First-principles data

Formula, Symmetry, Theory, Remark, Result
HfO4W, "Cmmm, #65", SevenNet-0 (machine-learned potential), doubtful: it relaxed to a cell whose proportions differ from the given one's by over 8%, cell volume V 150.6 Å³; number of atoms in the cell 12; volume per atom 12.55 Å³
pyrochlore-type lanthanum zirconate, -, DFT-r2SCAN, -, volume of the unit cell 1265 Å³; number of formula units Z 8; volume per atom 14.37 Å³